Computed values

DFT (r2SCAN) predicts that cubic La6In2O (Fm-3m, #225) has a principal EFG component Vzz at the La site of -5.42 ×10²¹ V/m², a La quadrupolar coupling magnitude of 27.0 MHz and a La NQR frequency ν_NQR (highest line) of 5.79 MHz.